Simulation summary

Within DFT-LDA, HgSr2H6 (I4/mmm) is found to have a unit cell volume of 217.6 Å³, a number of atoms in the cell of 18 and a volume per atom of 12.09 Å³.

Bi2S3 (R-3m) was studied in HSE06+D3, where its unit cell volume (hexagonal axes, 15 atoms) equals 395.7 Å³ and its volume per atom equals 26.38 Å³.

Within optB88-vdW, IrTiSi (P-62m) is found to have a unit cell volume of 133.6 Å³ and a number of atoms in the cell of 9.

Within PET-MAD-S 1.6+D3(BJ) (machine-learned potential), O (P3_221) is found to have a unit cell volume (9 atoms) of 101.4 Å³.

Within PET-OMat-S (machine-learned potential), InV2C (P6_3/mmc) is found to have a unit cell volume (8 atoms) of 107.9 Å³ and a volume per atom of 13.49 Å³.

Within PET-OMat-S (machine-learned potential), In2AsPSe6Te2 (P1) is found to have a unit cell volume of 386.2 Å³ and a number of formula units Z of 1.

Within r2SCAN+SOC, Cu3PtSr2 (R-3m) is found to have a unit cell volume (hexagonal axes, Z = 3) of 342.9 Å³.

TaZrSi (P-62m) was studied in r²SCAN, where its unit cell volume (Z = 3) equals 161.2 Å³.